Calculations on a SrZrO₃(001) [Pnma]/NiAl(110) [Pm3̄m] stack with r2SCAN+rVV10 (remark: this method missed its lab check) yield a high-frequency relative permittivity ε∞ of the film normal to the interface of 4.28.